DFT results

tetragonal indium gallium aluminum antimonide In2GaAlSb4 (space group #115) by PET-OMAD-S (machine-learned potential) => frequency of the lowest Γ-point optical mode (negative values denote imaginary frequencies) 41.14 cm⁻¹, directionally averaged linear coefficient of thermal expansion (CTE) at 300 K 0.903 10⁻⁶/K, heat-capacity-weighted average of the mode Grüneisen parameters at 300 K 0.097, Cp (300 K) 190.32 J/(mol K), entropy at 298.15 K 322.56 J/(mol K)
monoclinic indium gallium aluminum arsenide InGaAlAs3 (space group #8) by PBEsol => frequency of the lowest Γ-point optical mode (negative values denote imaginary frequencies) 60.12 cm⁻¹, directionally averaged linear coefficient of thermal expansion (CTE) at 300 K 4.598 10⁻⁶/K, heat-capacity-weighted average of the mode Grüneisen parameters at 300 K 0.576, Cp (300 K) 138.66 J/(mol K), entropy at 298.15 K 202.14 J/(mol K)
rhombohedral tantalum vanadium nitride TaV2N3 (space group #155) by PET-OMAD-S (machine-learned potential) => frequency of the lowest Γ-point optical mode (negative values denote imaginary frequencies) 283.5 cm⁻¹, directionally averaged linear coefficient of thermal expansion (CTE) at 300 K 5.396 10⁻⁶/K, in-plane (⊥ c) coefficient of linear thermal expansion at 300 K 5.039 10⁻⁶/K, CTE ∥ c at 300 K 6.109 10⁻⁶/K, heat-capacity-weighted average of the mode Grüneisen parameters at 300 K 1.560, Cp (300 K) 107.10 J/(mol K)
orthorhombic ordered W0.5Mo0.5 (space group #67) by PBEsol => frequency of the lowest Γ-point optical mode (negative values denote imaginary frequencies) 104.4 cm⁻¹, directionally averaged linear coefficient of thermal expansion (CTE) at 300 K 4.740 10⁻⁶/K, heat-capacity-weighted average of the mode Grüneisen parameters at 300 K 1.693, Cp (300 K) 23.95 J/(mol K), entropy at 298.15 K 30.76 J/(mol K)